Calculated properties

cubic indium phosphide in F-43m, No. 216 was studied in DFT-PBE, where its volume of the conventional unit cell (Z = 4) equals 211.6 Å³.